Simulation summary

rhombohedral C5HfNb4 (R-3m) by r2SCAN+rVV10 -> conventional cell volume (hexagonal axes, 30 atoms) 342.4 Å³
orthorhombic PbSc2Si (Pmn2_1) by GGA-PBE -> conventional cell volume 176.5 Å³, number of atoms in the cell 8